Within r2SCAN+rVV10, IrF₃(0001) covered by Si(111) is found to have an ideal work of separation (W_sep) of 4.04 J m⁻² and a shortest distance across the interface of 1.66 Å.
Ba₂O₅Te₂ [Pm, #6] was studied in r²SCAN, where its modulus of rigidity equals 18.5 GPa, its Young's modulus equals 48.8 GPa, its Poisson's ratio equals 0.32, its mass per unit volume equals 5.43 g cm⁻³, its K equals 43.7 GPa and its AU equals 0.73.
Within r2SCAN+rVV10, C₆H₈Br₂HgN₂ [P1̄, #2] is found to have a mean atoms-in-molecules (AIM) charge on N of -1.29 e, a mean atoms-in-molecules (AIM) charge on H of 0.06 e, a mean atoms-in-molecules (AIM) charge on Hg of 0.77 e, a mean atoms-in-molecules (AIM) charge on C of 0.36 e and a mean atoms-in-molecules (AIM) charge on Br of -0.42 e.
YPdGa4 [Cmcm] was studied in r²SCAN, where its N(EF) equals 0.26 per eV per atom.